## (001)-oriented TmSb surface (No. 225), t_film = 12.2 Å
PBEsol+U+SOC results
remark: doubtful: it includes the strain energy of another functional's geometry
surface energy γ: 0.9 J/m2

## (100)-oriented Ba3CaZn2 surface (No. 99), terminated by a half-occupied layer of Ba2Zn, with BaCaZn beneath
r²SCAN results
surface energy γ: 0.6 J/m2

## (011)-oriented HfIrZn surface (No. 63)
r²SCAN results
surface energy γ: 1.9 J/m2

## Ir2Te3Se3 (Fdd2), (011) surface
r2SCAN+rVV10 results
remark: may be polar
surface energy γ: 0.8 J/m2

## (102)-oriented TlNbI3BrCl2 surface (No. 1)
r2SCAN+rVV10 results
surface energy γ: 0.2 J/m2

## (010)-oriented B5As3S3 surface (No. 33)
r2SCAN+rVV10 results
surface energy γ: 0.9 J/m2

## (010)-oriented Y3Cu2 surface (No. 65)
r²SCAN results
surface energy γ: 1.0 J/m2

## (001)-oriented KGaH2 surface (No. 63), t_film = 9.0 Å
HSE results
remark: doubtful: it includes the strain energy of another functional's geometry
surface energy γ: 0.6 J/m2